| Compound | Space group | Theory | Conventional cell volume [Å³] | Number of atoms in the cell | Volume per atom [Å³] |
|---|---|---|---|---|---|
| PbSi2CGe2 | Imm2 | HSE | 261.3 | 12 | 21.78 |